First-principles data

We ran DFT (r2SCAN) on Ba2SrAl2N4 in P21/c and found that its net moment is 0.00 μB/formula unit.
When Cr2Nb11O8 in I4/mmm is calculated with DFT (PBEsol), the net moment is 0.00 μB/formula unit.
We ran DFT-LDA on Fe3Ni2 in P-3m1 (remark: another spin order may be lower) and found that its net moment is 5.95 μB/formula unit.
We ran r2SCAN+U on BaMnO2 in Pnma, no. 62 and found that its net moment is 0.00 μB/formula unit.
We ran DFT (r2SCAN) on LiScIrGa in F-43m and found that its net moment is 0.00 μB/formula unit.
When MnAuCoGe in F-43m, no. 216 is calculated with DFT-LDA (remark: another spin order may be lower), the net moment is 4.26 μB/formula unit.
When Laves phase KBi2 is calculated with r2SCAN+rVV10, the net moment is 0.00 μB/formula unit.
When Cr7Sn in I4/mmm is calculated with SOGGA (remark: doubtful; another spin order may be lower), the net moment is 1.87 μB/formula unit.
When ZrTi15N16 in Im-3m, no. 229 is calculated with DFT (r2SCAN), the net moment is 0.00 μB/formula unit.
We ran DFT (r2SCAN) on Ni3ZnSi2 in P1, no. 1 and found that its net moment is 0.00 μB/formula unit.
When cubic CsClO4 in F-43m is calculated with DFT (PBE), the net moment is 0.00 μB/formula unit.
We ran DFT (r2SCAN) on PdZn2 in P6_222, no. 180 and found that its net moment is 0.00 μB/formula unit.